{"formula": "AuLaOS", "sg": "Cmme", "xc": "PBEsol", "transverse sound velocity vt of the polycrystalline aggregate [km/s]": 2.004, "Debye temperature from elastic wave velocities [K]": 251.5}
{"formula": "Ni2TiHf3Si4", "sg": "Amm2", "xc": "MACE-MPA-0 (machine-learned potential)", "transverse sound velocity vt of the polycrystalline aggregate [km/s]": 3.073, "Debye temperature from elastic wave velocities [K]": 411.6}